formula; space group; theory; result
Cl7 Li1 Sn3; #20; r2SCAN+rVV10; "5s orbital population per Sn atom (occupied states) 1.9; VBM-referenced center of mass of the occupied Sn 5s partial DOS -4.46 eV; 5p orbital population per Sn atom (occupied states) 1.3; 3p orbital population per Cl atom (occupied states) 5.5; VBM-referenced center of mass of the occupied Cl 3p partial DOS -2.49 eV"
Ir2 Zn3 Zr3; #189; r²SCAN; "4d orbital population per Zr atom (occupied states) 3.3; occupied Zr 4d band center relative to the Fermi level -2.65 eV; 5d orbital population per Ir atom (occupied states) 8.1; occupied Ir 5d band center relative to the Fermi level -3.32 eV; 3d orbital population per Zn atom (occupied states) 10; occupied Zn 3d band center relative to the Fermi level -7.30 eV"